Computed values

According to r2SCAN, Rb2AgHg [P21/m] has a states at the Fermi level per eV per atom of its element (Ag 4d) of 0.010 and a states at the Fermi level per eV per atom of its element (Hg 5d) of 0.004. At the r2SCAN level, Hf2PtN [Cmcm] shows a states at the Fermi level per eV per atom of its element (Hf 5d) of 0.77, a states at the Fermi level per eV per atom of its element (Pt 5d) of 0.36 and a states at the Fermi level per eV per atom of its element (N 2p) of 0.10. According to r2SCAN, ScIr6Ga5 [Immm] has a states at the Fermi level per eV per atom of its element (Sc 3d) of 0.18, a states at the Fermi level per eV per atom of its element (Ir 5d) of 0.41, a states at the Fermi level per eV per atom of its element (Ga 4s) of 0.016 and a states at the Fermi level per eV per atom of its element (Ga 4p) of 0.090. At the r2SCAN level, V2W5Cr [Pbam] shows a states at the Fermi level per eV per atom of its element (V 3d) of 0.38, a states at the Fermi level per eV per atom of its element (W 5d) of 0.23 and a states at the Fermi level per eV per atom of its element (Cr 3d) of 0.42. According to r2SCAN, La5PtGe2 [Pbam] has a states at the Fermi level per eV per atom of its element (La 5d) of 0.71, a states at the Fermi level per eV per atom of its element (La 4f) of 0.068, a states at the Fermi level per eV per atom of its element (Pt 5d) of 0.10, a states at the Fermi level per eV per atom of its element (Ge 4s) of 0.005 and a states at the Fermi level per eV per atom of its element (Ge 4p) of 0.15. According to r2SCAN, Ni9Si4B2 [I-42m] has a states at the Fermi level per eV per atom of its element (Ni 3d) of 0.37, a states at the Fermi level per eV per atom of its element (Si 3p) of 0.22 and a states at the Fermi level per eV per atom of its element (B 2p) of 0.15. According to r2SCAN+rVV10, Y2In3PaTe6 [C2/m] has a states at the Fermi level per eV per atom of its element (Te 5p) of 0.040. According to r2SCAN+U, Y2CrRuO7 [Imma] has a states at the Fermi level per eV per atom of its element (Y 4d) of 0.020, a states at the Fermi level per eV per atom of its element (Cr 3d) of 0.51, a states at the Fermi level per eV per atom of its element (Ru 4d) of 0.67 and a states at the Fermi level per eV per atom of its element (O 2p) of 0.076. According to r2SCAN, Y3P2Te [P-3m1] has a states at the Fermi level per eV per atom of its element (Y 4d) of 0.37, a states at the Fermi level per eV per atom of its element (P 3p) of 0.042, a states at the Fermi level per eV per atom of its element (Te 5s) of 0.003 and a states at the Fermi level per eV per atom of its element (Te 5p) of 0.052. According to r2SCAN, Fe3Co [C2/m] has a states at the Fermi level per eV per atom of its element (Fe 3d) of 0.30 and a states at the Fermi level per eV per atom of its element (Co 3d) of 0.20. According to r2SCAN+rVV10, Fr2CuCrS4 [Fddd] has a states at the Fermi level per eV per atom of its element (Cu 3d) of 0.21, a states at the Fermi level per eV per atom of its element (Cr 3d) of 1.70 and a states at the Fermi level per eV per atom of its element (S 3p) of 0.45. At the r2SCAN level, Y2MoC2 [P42/mnm] shows a states at the Fermi level per eV per atom of its element (Y 4d) of 0.42, a states at the Fermi level per eV per atom of its element (Mo 4d) of 0.69 and a states at the Fermi level per eV per atom of its element (C 2p) of 0.097. According to r2SCAN+rVV10, Ba6PS2I3 [C2/m] has a states at the Fermi level per eV per atom of its element (Ba 5d) of 0.76, a states at the Fermi level per eV per atom of its element (P 3p) of 0.043, a states at the Fermi level per eV per atom of its element (S 3p) of 0.024 and a states at the Fermi level per eV per atom of its element (I 5p) of 0.032. At the r2SCAN level, Zr8Pd3Cu [P4/mmm] shows a states at the Fermi level per eV per atom of its element (Zr 4d) of 0.66, a states at the Fermi level per eV per atom of its element (Pd 4d) of 0.25 and a states at the Fermi level per eV per atom of its element (Cu 3d) of 0.11. According to r2SCAN, Pt8Ga2Si [C2/m] has a states at the Fermi level per eV per atom of its element (Pt 5d) of 0.42, a states at the Fermi level per eV per atom of its element (Ga 4s) of 0.045, a states at the Fermi level per eV per atom of its element (Ga 4p) of 0.16 and a states at the Fermi level per eV per atom of its element (Si 3p) of 0.11. At the r2SCAN level, LaNi2Zn10 [Fmmm] shows a states at the Fermi level per eV per atom of its element (La 5d) of 1.14, a states at the Fermi level per eV per atom of its element (La 4f) of 0.084, a states at the Fermi level per eV per atom of its element (Ni 3d) of 0.64 and a states at the Fermi level per eV per atom of its element (Zn 3d) of 0.009. At the r2SCAN level, La2NiCu3 [Pmm2] shows a states at the Fermi level per eV per atom of its element (La 5d) of 1.15, a states at the Fermi level per eV per atom of its element (La 4f) of 0.11, a states at the Fermi level per eV per atom of its element (Ni 3d) of 0.44 and a states at the Fermi level per eV per atom of its element (Cu 3d) of 0.087. According to r2SCAN, Zr2NiN [Cmcm] has a states at the Fermi level per eV per atom of its element (Zr 4d) of 0.84, a states at the Fermi level per eV per atom of its element (Ni 3d) of 0.40 and a states at the Fermi level per eV per atom of its element (N 2p) of 0.15. According to r2SCAN, Nb3In [P4/mmm] has a states at the Fermi level per eV per atom of its element (Nb 4d) of 0.58, a states at the Fermi level per eV per atom of its element (In 5s) of 0.013 and a states at the Fermi level per eV per atom of its element (In 5p) of 0.20. At the r2SCAN level, Y8Ge5Sb [I-4] shows a states at the Fermi level per eV per atom of its element (Y 4d) of 0.89, a states at the Fermi level per eV per atom of its element (Ge 4s) of 0.007, a states at the Fermi level per eV per atom of its element (Ge 4p) of 0.070, a states at the Fermi level per eV per atom of its element (Sb 5s) of 0.006 and a states at the Fermi level per eV per atom of its element (Sb 5p) of 0.058. At the r2SCAN level, Sc5CoAu4 [P4/mmm] shows a states at the Fermi level per eV per atom of its element (Sc 3d) of 0.68, a states at the Fermi level per eV per atom of its element (Co 3d) of 0.25 and a states at the Fermi level per eV per atom of its element (Au 5d) of 0.095. According to r2SCAN, Ba5Cu2 [C2/c] has a states at the Fermi level per eV per atom of its element (Ba 5d) of 1.07 and a states at the Fermi level per eV per atom of its element (Cu 3d) of 0.040. According to r2SCAN, Ca2Zn [I4/mmm] has a states at the Fermi level per eV per atom of its element (Ca 3d) of 0.77 and a states at the Fermi level per eV per atom of its element (Zn 3d) of 0.008. At the r2SCAN level, Na2Sr2Tl [I4/mmm] shows a states at the Fermi level per eV per atom of its element (Sr 4d) of 0.53, a states at the Fermi level per eV per atom of its element (Tl 6s) of 0.022 and a states at the Fermi level per eV per atom of its element (Tl 6p) of 0.68. At the r2SCAN level, LaMnRu [Imma] shows a states at the Fermi level per eV per atom of its element (La 5d) of 0.48, a states at the Fermi level per eV per atom of its element (La 4f) of 0.087, a states at the Fermi level per eV per atom of its element (Mn 3d) of 0.44 and a states at the Fermi level per eV per atom of its element (Ru 4d) of 0.61. At the r2SCAN level, La2Ir4GeP3 [P-4m2] shows a states at the Fermi level per eV per atom of its element (La 5d) of 0.69, a states at the Fermi level per eV per atom of its element (La 4f) of 0.12, a states at the Fermi level per eV per atom of its element (Ir 5d) of 0.43, a states at the Fermi level per eV per atom of its element (Ge 4s) of 0.086, a states at the Fermi level per eV per atom of its element (Ge 4p) of 0.34 and a states at the Fermi level per eV per atom of its element (P 3p) of 0.29. At the r2SCAN level, Ba2Zn2Ga [C2/m] shows a states at the Fermi level per eV per atom of its element (Ba 5d) of 0.94, a states at the Fermi level per eV per atom of its element (Zn 3d) of 0.010, a states at the Fermi level per eV per atom of its element (Ga 4s) of 0.043 and a states at the Fermi level per eV per atom of its element (Ga 4p) of 0.98. At the r2SCAN level, Fe5CoGa2 [Pbam] shows a states at the Fermi level per eV per atom of its element (Fe 3d) of 0.36, a states at the Fermi level per eV per atom of its element (Co 3d) of 0.34, a states at the Fermi level per eV per atom of its element (Ga 4s) of 0.017 and a states at the Fermi level per eV per atom of its element (Ga 4p) of 0.26. According to r2SCAN, TiGaAl [Cmcm] has a states at the Fermi level per eV per atom of its element (Ti 3d) of 1.15, a states at the Fermi level per eV per atom of its element (Ga 4s) of 0.034, a states at the Fermi level per eV per atom of its element (Ga 4p) of 0.22 and a states at the Fermi level per eV per atom of its element (Al 3p) of 0.20. According to r2SCAN, Ce2Ir3Ge5 [Ibam] has a states at the Fermi level per eV per atom of its element (Ce 5d) of 0.43, a states at the Fermi level per eV per atom of its element (Ce 4f) of 1.30, a states at the Fermi level per eV per atom of its element (Ir 5d) of 0.33, a states at the Fermi level per eV per atom of its element (Ge 4s) of 0.021 and a states at the Fermi level per eV per atom of its element (Ge 4p) of 0.22. According to r2SCAN, MgRu2O6 [P321] has a states at the Fermi level per eV per atom of its element (Ru 4d) of 0.14 and a states at the Fermi level per eV per atom of its element (O 2p) of 0.064. At the r2SCAN level, MnFe2 [I41/amd] shows a states at the Fermi level per eV per atom of its element (Mn 3d) of 0.20 and a states at the Fermi level per eV per atom of its element (Fe 3d) of 0.31.